r2SCAN+D3(BJ) run on rhombohedral Ga₂S₂Te in R-3m, No. 166 finished: conventional cell volume (hexagonal axes) = 321.6 Å³, number of formula units Z = 3
r2SCAN+rVV10 run on zinc-blende BeS in F-43m, No. 216 finished: conventional cell volume (8 atoms) = 115.1 Å³
PBEsol run on perovskite-type RbNbO3 in Amm2 finished: conventional cell volume (10 atoms) = 134.3 Å³
rigid-ion Morse (force field) run on diopside (CaMgSi₂O₆) in C2/c, No. 15 finished: conventional cell volume = 451.1 Å³, number of formula units Z = 4
PET-OMat-S (machine-learned potential) run on hexagonal MnNi₃ in P6₃/mmc, No. 194 finished: conventional cell volume = 90.25 Å³, number of formula units Z = 2
HSE06 run on CaGeO₃ garnet finished: conventional cell volume = 1944 Å³, number of atoms in the cell = 160
PBEsol run on orthorhombic BaPbHfZrO₆ in Pmmm, No. 47 finished: conventional cell volume (Z = 1) = 142.8 Å³, volume per atom = 14.29 Å³
PET-OMat-S (machine-learned potential) run on tetragonal LuFe₂B₂ in I4/mmm, No. 139 finished: conventional cell volume = 111.0 Å³, number of atoms in the cell = 10
PBEsol run on orthorhombic Hf₂CoNi₃Si₄ in C222, No. 21 finished: conventional cell volume (20 atoms) = 263.3 Å³
r2SCAN+rVV10 run on GaSb in Fm-3m finished: conventional cell volume = 186.4 Å³, number of atoms in the cell = 8
r2SCAN+D3(BJ) run on monoclinic Ir₂SeSF₂ in Pm, No. 6 finished: conventional cell volume (Z = 1) = 99.06 Å³
optB86b-vdW run on CsTiTa4Ru4Rh2Sb6 in P-3m1 finished: conventional cell volume = 387.9 Å³, number of formula units Z = 1, volume per atom = 21.55 Å³
optB88-vdW run on rock-salt ZrN in Fm-3m finished: conventional cell volume = 98.02 Å³, number of atoms in the cell = 8, volume per atom = 12.25 Å³
PBEsol run on cubic Li₈Se₃O in Pm-3m, No. 221 finished: conventional cell volume = 178.7 Å³, number of atoms in the cell = 12
PET-MAD-S 1.6 (machine-learned potential) run on Rb2K2Se3S3 in Cm finished: conventional cell volume = 622.3 Å³, number of formula units Z = 2
r2SCAN run on trigonal Al₂SnSi₂ in P-3m1, No. 164 finished: conventional cell volume (5 atoms) = 102.0 Å³
HSE06 run on cubic Fr₂NiF₆ in Fm-3m, No. 225 finished: conventional cell volume = 776.0 Å³, number of atoms in the cell = 36
r2SCAN run on AuBe5-type ZrNi₅ in F-43m, No. 216 finished: conventional cell volume = 293.8 Å³, number of atoms in the cell = 24
PET-OMat-S (machine-learned potential) run on tetragonal Hf₃NbAg₄Ge₈ in I4mm, No. 107 finished: conventional cell volume (Z = 2) = 571.8 Å³, volume per atom = 17.87 Å³
r2SCAN run on orthorhombic TiWSi₄ in Amm2, No. 38 finished: conventional cell volume = 167.2 Å³, number of formula units Z = 2
r2SCANh run on cubic RbLi₂As in Fm-3m, No. 225 finished: conventional cell volume (16 atoms) = 345.7 Å³, volume per atom = 21.61 Å³
PBEsol run on tetragonal TaRh₂Al₃ in P4/mmm, No. 123 finished: conventional cell volume = 85.18 Å³, number of formula units Z = 1, volume per atom = 14.20 Å³
r2SCAN+rVV10 run on monoclinic AsSCl in P2₁/c, No. 14 finished: conventional cell volume = 296.9 Å³, number of atoms in the cell = 12, volume per atom = 24.74 Å³
rev-vdW-DF2 run on tetragonal AgAl₃ in P4/nmm, No. 129 finished: conventional cell volume = 132.7 Å³, number of atoms in the cell = 8
r2SCAN run on monoclinic Zr₁₅NiSi₁₆ in Cm, No. 8 finished: conventional cell volume (64 atoms) = 1123 Å³
r2SCAN run on tetragonal Ba₉In₄ in I4/m, No. 87 finished: conventional cell volume (26 atoms) = 1195 Å³
PET-MAD-S 1.6 (machine-learned potential) run on hexagonal CaZnOS in P6₃mc, No. 186 finished: conventional cell volume (8 atoms) = 138.0 Å³
r2SCAN run on hexagonal La₃MgAlS₇ in P6₃, No. 173 finished: conventional cell volume (24 atoms) = 556.6 Å³
SevenNet-0 (machine-learned potential) run on TaNb6In in Pm-3 finished: conventional cell volume (Z = 1) = 153.2 Å³
HSE06 run on IrBiTe in P213 finished: conventional cell volume = 277.7 Å³, number of atoms in the cell = 12, volume per atom = 23.14 Å³
r2SCAN run on orthorhombic Sc₂Pd₂Ga in Immm, No. 71 finished: conventional cell volume (Z = 2) = 180.8 Å³, volume per atom = 18.08 Å³
PET-MAD-S 1.6 (machine-learned potential) run on CuAu-ordered Ga₀.₅Al₀.₅As finished: conventional cell volume = 91.53 Å³, number of atoms in the cell = 4